Simulation summary

α-NaMnO2 (space group C2/m) by r²SCAN+U → cell volume (Z = 2) 86.32 Å³, volume per atom 10.79 Å³
NaMnFeF$_{8}$ (space group Imm2) by GGA-PBE → cell volume 293.7 Å³, number of atoms in the cell 22
rock-salt CaS (space group Fm-3m) by MACE-MPA-0 (a learned potential that was trained on PBE), at its own relaxed structure and not DFT's → unit cell volume (8 atoms) 187.5 Å³
PdTl2 (space group I4/mcm) by r2SCAN meta-GGA → cell volume V (12 atoms) 272.9 Å³, volume per atom 22.74 Å³
CaSnO$_{2}$S (space group P4/mmm) by SevenNet-0 (machine-learned potential) → conventional cell volume 83.42 Å³, number of formula units Z 1
RbK3(SO4)2 (space group P-3m1) by r2SCAN meta-GGA → conventional cell volume (14 atoms) 243.5 Å³, volume per atom 17.39 Å³
FeAsI (space group Pmn2$_{1}$) by PBEsol+U → cell volume 113.9 Å³, number of atoms in the cell 6
C$_{16}$H$_{16}$N$_{2}$O$_{2}$ (space group P-1) by r²SCAN+rVV10 → unit cell volume (36 atoms) 315.4 Å³, volume per atom 8.760 Å³
SrGe2S3 (space group P-3m1) by HSE06 hybrid DFT → unit cell volume (6 atoms) 134.4 Å³
TiTaCo (space group Fmmm) by PET-MAD-S 1.6 (machine-learned potential) → unit cell volume (Z = 8) 357.0 Å³
Sc$_{6}$ReO$_{12}$ (space group R-3) by r2SCAN meta-GGA → unit-cell volume (hexagonal axes) 644.7 Å³, number of atoms in the cell 57, volume per atom 11.31 Å³
α-cristobalite silica (space group P4$_{1}$2$_{1}$2) by r2SCAN meta-GGA → volume of the conventional unit cell (Z = 4) 171.8 Å³, volume per atom 14.32 Å³